tetragonal Pd6AgAl [P4/mmm, tetragonal]; r²SCAN; lightness in the CIE L*a*b* color space: 83; CIELAB red-green coordinate a*: 0.00; CIELAB b* (+ yellow, − blue): 3; CIELAB chroma: 3
Sr2Pd4Sb3P [P-4m2]; r²SCAN; 450 nm reflectance: 25 %; 550 nm reflectance: 54 %; 633 nm reflectance: 64 %; 650 nm reflectance: 65 %
monoclinic BaSc2Si3O10 [P2_1/m, monoclinic], zirconium replacing scandium, growth conditions giving the lowest defect formation energy; r2SCAN with HSE06 band edges; E_form (EF at midgap): -0.52 eV
cubic NbN(100)/orthorhombic NiB(010); r2SCAN+rVV10; separation work: 2.08 J/m²; shortest interfacial contact distance: 2.03 Å; contact potential difference (CPD): -1.94 eV
monoclinic Y6Bi3As2Te [C2/m, monoclinic]; r2SCAN+rVV10; C44: 70.1 GPa; C55: 37.0 GPa; C66: 34.5 GPa; C15: 15.9 GPa; C25: -9.2 GPa; C35: -7.4 GPa
monolayer Ca(OH)2 stacked on monolayer arsenene; r2SCAN+rVV10 with HSE06 band edges (remark: this method failed a lab check: barrier for holes); Ev(bottom layer) - Ev(top layer): 0.525 eV
hexagonal Ca2MgTe3 [P6_3/mcm, hexagonal]; r2SCAN+rVV10; net magnetization: 0.00 μB/atom
Mn(AsF6)2 [P-1]; r2SCAN+U+rVV10; maximum phonon frequency: 786 1/cm; frequency of the uppermost LO branch as q → 0: 786 1/cm; arithmetic mean of the phonon frequencies: 342 1/cm; Debye temperature from the first moment of the phonon density of states: 657 K; largest phonon band gap: 78 1/cm; zero-point energy: 63.7 meV/atom